Simulation summary

NaPt2Ga2 (P4/mbm, #127) / r2SCAN / ΔE_hull: 0.0 meV atom⁻¹ / cohesive energy: 4.29 eV atom⁻¹ / Fermi-level density of states: 0.25 per eV per atom / Sommerfeld constant without mass enhancement: 3.00 mJ/(mol K²) / theoretical density: 11.38 g/cc / formation energy with SOC: -0.636 eV atom⁻¹
Pd5Cu7 (C2/m) / r2SCAN / ΔE_hull: 33 meV atom⁻¹ / cohesive energy: 4.07 eV atom⁻¹ / Fermi-level density of states: 0.32 per eV per atom / Sommerfeld constant without mass enhancement: 8.9 mJ/(mol K²) / theoretical density: 10.37 g/cc
La5Si2Te (I4/mcm, #140) / r2SCAN / ΔE_hull: 42 meV atom⁻¹ / cohesive energy: 4.80 eV atom⁻¹ / Fermi-level density of states: 0.67 per eV per atom / Sommerfeld constant without mass enhancement: 12.64 mJ/(mol K²) / theoretical density: 6.04 g/cc / formation energy with SOC: -0.887 eV atom⁻¹
D022 VAl3 (I4/mmm) / r2SCAN / ΔE_hull: 0.0 meV atom⁻¹ / cohesive energy: 4.20 eV atom⁻¹ / Fermi-level density of states: 0.17 per eV per atom / Sommerfeld constant without mass enhancement: 1.60 mJ/(mol K²) / theoretical density: 3.79 g/cc